Calculated properties

Calculations on the 119Sn Mössbauer spectrum of Cs2KSn2Br7 [I4/mmm] with r²SCAN+rVV10 yield a Sn Mössbauer isomer shift with respect to CaSnO<sub>3</sub> or SnO<sub>2</sub> of 4.06 mm/s, a quadrupole splitting ΔE<sub>Q</sub> of Sn of 0.04 mm/s, an EFG V<sub>zz</sub> (Sn) of -0.47 ×10²¹ V/m² and a Sn quadrupolar asymmetry parameter η<sub>Q</sub> of 0.00.

Calculations on holes in Ir<sub>6</sub>Sn<sub>5</sub>B<sub>2</sub> (iridium tin boride) [P-62m] with r²SCAN + SOC (remark: The undoped crystal's own electrons and holes change the coefficient by 10 μV/K or more up to 10²¹ per cm³ at 300 K, up to 10²¹ at 600 K and up to 10²¹ at 900 K, and the second set's often at heavier doping and lower temperature too. Those values, of which some even have their sign reversed, hang on the overlap, and on giving electrons and holes the same relaxation time. r2SCAN can close a real gap. HSE06 gives these bands no gap) yield a thermoelectric power (TEP) at 900 K with doping of 1e+18 per cubic centimetre of 6 uV/K, a thermoelectric power (TEP) at 900 K with doping of 1e+19 per cubic centimetre of 6 uV/K, a thermoelectric power (TEP) at 900 K with doping of 1e+20 per cubic centimetre of 6 uV/K and a thermoelectric power (TEP) at 900 K with doping of 1e+21 per cubic centimetre of 12 uV/K.

With r2SCAN, we obtain for CaPd<sub>2</sub>SnSb (calcium palladium tin antimonide) [P4/nmm] a D(E<sub>F</sub>) of 0.48 per eV per atom.

With r2SCAN, we obtain for the Hf-Ti-Rh compound HfTi<sub>3</sub>Rh<sub>6</sub> [P2<sub>1</sub>/m] a maximum ρλ over the transport axes of 24.4 ×10⁻¹⁶ Ω m².

With r²SCAN+rVV10 with HSE06 band edges, we obtain for the La(0001) [P6<sub>3</sub>/mmc]/BeO(11-20) [P6<sub>3</sub>mc] contact (remark: this method failed a lab check: a barrier's change between two metals on one substrate) an n-type Schottky barrier of 4.02 eV and a p-type Schottky barrier of 5.58 eV.

With HSE06, we obtain for a Mg vacancy defect in CuMg<sub>2</sub>GaS<sub>4</sub> (copper magnesium gallium sulfide) [I-42m] a charge-state transition level (2+/0) referenced to the VBM of 0.09 eV, a charge-state transition level (2+/0) under the CBM of 2.86 eV, a charge-state transition level (0/−) referenced to the VBM of 0.58 eV, a charge-state transition level (0/−) under the CBM of 2.38 eV, a charge-state transition level (−/2−) referenced to the VBM of 1.20 eV and a charge-state transition level (−/2−) under the CBM of 1.76 eV.

With r2SCAN, we obtain for MgSnSiO5 [Cc] a lowest zone-center optical phonon frequency (negative if imaginary) of 100.3 cm-1, an ε<sub>∞</sub> (isotropic average) of 3.058 and a long-wavelength index of refraction (isotropic average) of 1.749.

Calculations on SnTe5 [P-3m1] with r²SCAN+rVV10 yield a bulk elastic modulus of 27 GPa.